| crystal | symmetry | method | result |
|---|---|---|---|
| yttrium scandium telluride (YScTe2) | P-3m1, No. 164 | r²SCAN+rVV10 | EF-referenced center of mass of the occupied Te 5p partial DOS -4.44 eV |
| ScGeTe3 | P21/m, No. 11 | r²SCAN+rVV10 | EF-referenced center of mass of the occupied Te 5s partial DOS -10.74 eV; number of electrons in occupied 5p states per Te atom 4.4; EF-referenced center of mass of the occupied Te 5p partial DOS -2.18 eV |